NEVPT2 predicts that ordered Mg<sub>0.5</sub>Cd<sub>0.5</sub>Te in P-4m2 has a Co²⁺ ⁴A_2 → ⁴T_1(F) transition energy of 0.613 eV and a Co²⁺ ⁴T_1(P) band position of 2.22 eV.